Calculated properties

Formula	Symmetry	System	Method	Result
Fe2Co3Al	C2/m	-	r²SCAN	density of states within about 0.2 eV of the Fermi level 0.497 states/eV per atom; spin polarisation near the Fermi level -43.89 %; largest spin moment on one atom 2.783 μB
TiNb2Mn	Immm	-	HSE06	density of states within about 0.2 eV of the Fermi level 0.533 states/eV per atom; mean Fermi velocity 4.912 10⁵ m/s
Hg2WMoN4	P-6m2	-	HSE06	density of states within about 0.2 eV of the Fermi level 0.265 states/eV per atom
Ag2Te2Se	C2/m	-	GGA-PBEsol	density of states within about 0.2 eV of the Fermi level 0.548 states/eV per atom; shear modulus (Hill average) 6.34 GPa; Young's modulus (Hill average) 18.39 GPa; Poisson's ratio (Hill average) 0.451; longitudinal speed of sound in a polycrystal 3.128 km/s; transverse speed of sound in a polycrystal 0.936 km/s
CuSe (copper monoselenide)	I4/m	on the lattice of AuSe	r²SCAN	density of states within about 0.2 eV of the Fermi level 0.456 states/eV per atom
Y2Pd2PBiO2	P4mm	-	r²SCAN	density of states within about 0.2 eV of the Fermi level 0.701 states/eV per atom
NiAu4Ag	P4/mmm	+3% shear strain between [100] and [001]	LDA	density of states within about 0.2 eV of the Fermi level 0.419 states/eV per atom; energy relative to the unstrained cell 3.492 meV/atom; shear stress 2.395 GPa
Ta3Zr3CN2	P3m1	on the lattice of Ta3Nb3CN2	r2SCAN+SOC	density of states within about 0.2 eV of the Fermi level 0.479 states/eV per atom